First-principles data

* Si(111) contacted by IrSi, with S segregated at the interface: r2SCAN meta-GGA interface energy 0.59 J/m²
* Er5Si3 on Ga2AsP(001): r2SCAN meta-GGA interface energy -1.18 J/m²
* diamond(110) contacted by VNi3: r2SCAN meta-GGA interface energy 4.00 J/m²
* Cd2SeTe(110) contacted by CoAl: r2SCAN meta-GGA interface energy 1.23 J/m²
* Si(001) contacted by TaSi2, with Ti segregated at the interface: r2SCAN meta-GGA interface energy 1.22 J/m²
* Si(001) contacted by HfRh: r2SCAN meta-GGA interface energy 0.14 J/m²
* YZn on Cd2SeTe(001): r2SCAN meta-GGA interface energy -1.46 J/m²
* diamond(001) contacted by VPt: r2SCAN meta-GGA interface energy 3.87 J/m²